1. double perovskite Na2LiAlH6, CB electrons: r2SCAN + SOC highest power factor over relaxation time (with a coefficient of at least 100 microvolt per K, 300 K) 24 ×10¹⁰ W/(m K² s)
2. BaScSe2F in P4/mmm, holes: r2SCAN + SOC highest power factor over relaxation time (300 K) 7.3 ×10¹⁰ W/(m K² s), highest power factor over relaxation time (600 K) 27 ×10¹⁰ W/(m K² s), highest power factor over relaxation time (900 K) 52 ×10¹⁰ W/(m K² s)